- tetragonal SrS₃ in No. 113, V_Sr defect: r²SCAN with HSE06 band edges (remark: further charges may be stable) number of unpaired electrons in the 0 charge state 2, number of unpaired electrons in the -1 charge state 1, number of unpaired electrons in the -2 charge state 0.00
- monoclinic Al₂TeS₄ in No. 12: rev-vdW-DF2 lowest zone-center optical phonon frequency (negative if imaginary) 65.03 cm^-1
- tetragonal InLaSb₂ in No. 123: r²SCAN+rVV10 (remark: metallic, and in good metals electrons carry most of the heat) K/G 3.27, longitudinal wave velocity 3.35 km/s, transverse elastic wave velocity vt 1.56 km/s, mean acoustic wave velocity 1.76 km/s, Debye temperature θD 173 K, glass limit of κ_lat 0.39 W/(m·K)
- Bi (0001) deposited on fluorite-structured CeO₂ (111): r²SCAN+rVV10 interfacial distance 2.73 Å
- orthorhombic Fe₂YSiC in No. 63: r2SCAN ħω_p 2.18 eV, Fermi-surface rms average of vF 2.70 ×10⁵ m/s, ρ0 × λ 30.6 ×10⁻¹⁶ Ω m², minimum plasma frequency 1.80 eV, highest plasma frequency ωp in any direction 2.43 eV, product of resistivity and electron mean free path along the most favourable axis 26.2 ×10⁻¹⁶ Ω m²
- cubic TiZr₃O₈ in No. 215: WC computed energy gap 3.47 eV
- tetragonal PbSr₂BaF₈ in No. 139: r2SCAN temperature coefficient of the valence band edge at room temperature (fixed lattice) 1.16 meV/K, VBM ZPR (fixed lattice) 536 meV, fixed-lattice ΔE_VBM(300 K) 726 meV
- InGaSb₂ (001) [P4̄m2] [zincblende (100)]/Te (101̄0) [P3₁21]: r²SCAN+rVV10 work of separation per unit area 0.44 J m-2, minimum distance across the interface d_min 2.86 Å, interface dipole -0.18 eV
- Al4GeSiO10 in Amm2: r²SCAN+D3(BJ) directionally averaged hole effective mass (harmonic mean) 2.093 m_0
- tetragonal AlCd₂AgSe₄ in No. 121, (101)-oriented surface, terminated by a half layer of Ag, with Se beneath, from the bulk band edges: r²SCAN+rVV10 valence band maximum below the vacuum level 5.93 eV
- tetragonal ZnHg₂CdTe₄ in No. 115, -2% (110) biaxial strain: GW (G₀W₀@HSE06) computed energy gap 0.90 eV
- tetragonal FeSr₂O₂Cl₂ in No. 139: r2SCAN lowest zone-center optical phonon frequency (negative if imaginary) 88.93 cm^-1
- hexagonal In₃Mn₂Hf₃ in No. 189: r2SCAN bare Drude plasma energy 3.36 eV, lowest unscreened intraband plasma energy over electric-field directions 2.27 eV, energy of the lowest plasmon mode 14.16 eV, plasmonic quality factor −ε1/ε2 at 633 nm 0.07, percentage of solar radiation absorbed by an opaque slab 43 %, visible light transmission (VLT) through a 10 nm film 26 %
- In3SbTe2 in I4/mmm: HSE06 computed energy gap 0.00 eV
- melt-quenched amorphous Al₅₀N₅₀, Clᵢ defect, arithmetic mean over sites, Fermi level at EV, with respect to molecular Cl₂: HSE06 (remark: this method failed its lab check in oxides; a learned potential made the glass) formation energy in charge state +1 0.82 eV, formation energy in charge state 0 1.95 eV, formation energy in charge state -1 3.12 eV
- tetragonal Ag₅CsTe₃ in No. 136: rVV10 length of lattice vector a 14.831 Å, unit-cell edge length c 4.635 Å [measured: a = 14.67, c = 4.6 Å]
- InAs0.1875P0.6875Sb0.125/In0.5Ga0.5Sb on GaSb(001): HSE06 + spin-orbit coupling conduction-band edge of the second layer above that of the first layer 0.485 eV, valence-band edge of the first layer above that of the second layer -0.756 eV, computed energy gap of the first layer 0.600 eV, computed energy gap of the second layer 0.328 eV
- LaAu3Ge2 in C2/m: r2SCAN ħω_p 3.47 eV, Fermi-surface rms average of vF 5.90 ×10⁵ m/s, ρ0 × λ 25.5 ×10⁻¹⁶ Ω m², minimum plasma frequency 2.30 eV, highest plasma frequency ωp in any direction 4.58 eV, product of resistivity and electron mean free path along the most favourable axis 15.1 ×10⁻¹⁶ Ω m²
- orthorhombic MoWC in No. 29, uniaxial [001] strain of +0.8%: r2SCAN longest C–X distance (X = first-shell neighbor) 2.134 Å, strain averaged over the two transverse directions -0.227 %
- trigonal Ga₂TeS in No. 156, P3m1-ordered, unlike-pair fraction 17%: rev-vdW-DF2 volume per atom 26.2 Å³ per atom
- orthorhombic PdCr₃B₃ in No. 63: r²SCAN + spin-orbit coupling MAE per unit volume 1.05 MJ/m³, E_MCA 0.15 meV per magnetic atom
- W2O3(PO4)2 in Pnma, at 300 K: r2SCAN lattice thermal conductivity 3.0 W/(m·K), monoisotopic lattice thermal conductivity 3.1 W/(m·K), lattice contribution to the thermal conductivity with 100 nm grains 2.4 W/(m·K), lattice thermal diffusivity (D_lat) 1.5 mm²/s, volumetric heat capacity at constant volume 2.05 MJ/(m³ K), anharmonic phonon linewidth as a percentage of phonon frequency (weighted by heat capacity) 1.8
- Ba2MoTcO6 in I4/mmm: r2SCAN (remark: the magnetic order is undecided) maximum local magnetic moment 1.40 μB, saturation magnetisation μ_0M_s 0.09 T, unsigned degree of spin polarisation at EF 100 %
- rocksalt SrO in No. 225: r2SCAN length of lattice vector a 5.169 Å, ρ 4.982 g cm⁻³, mean distance to the closest neighbouring atom 2.585 Å, average distance from Sr to its 6 nearest neighbors 2.585 Å [measured: a = 5.14 Å, density = 4.99 g/cm³ (cubic, single crystal, 300 K)]
- tetragonal OsLaSi₃ in No. 107: r2SCAN perceptual lightness L* 79, redness (a*) -1, CIELAB b* 4, CIE 1976 a,b chroma 5
- Sr3Mg3Ga8 in Immm: r2SCAN mean Sr Bader volume 19.3 Å3, mean Mg Bader volume 12.3 Å3, mean Ga Bader volume 26.8 Å3
- tetragonal Ga₃InZn₄Sr₂ in No. 115: r2SCAN Zn 3d PDOS per atom integrated over occupied states 10, occupied Zn 3d band center relative to the Fermi level -7.44 eV, In 5s PDOS per atom integrated over occupied states 1.4, occupied In 5s band center relative to the Fermi level -5.58 eV, In 5p PDOS per atom integrated over occupied states 2.7, occupied In 5p band center relative to the Fermi level -2.85 eV
- Rb4Li4Te3Se in I4mm: M08-HX computed energy gap 4.67 eV
- Ag3VTe4 in P-43m, -2% biaxial strain in the (110) plane: HSE06 lowest zone-center optical phonon frequency (negative if imaginary) 32.06 cm^-1
- triclinic RuAgH₂Cl₈ in No. 2: r²SCAN+rVV10 Vzz(Ag) 4.37 ×10²¹ V/m², EFG asymmetry parameter η at the Ag site 0.51, Vzz(Ru) 3.48 ×10²¹ V/m², EFG asymmetry parameter η at the Ru site 0.42, Ru quadrupolar coupling magnitude 38.7 MHz, highest ν_NQR(Ru) 11.2 MHz
- tetragonal AlZnNi in No. 131: LDA computed energy gap 0.00 eV
- tetragonal InMg₄Y₅ in No. 123: r2SCAN bulk modulus B0 47 GPa